Crystal; Space group; Method; Result
LiNbRhTl; F-43m; r²SCAN0; "conventional cell volume 250.6 Å³; number of atoms in the cell 16"
rock-salt LiCl; Fm-3m; CHGNet 0.3.0 (machine-learned potential); "conventional cell volume 136.2 Å³; number of formula units Z 4"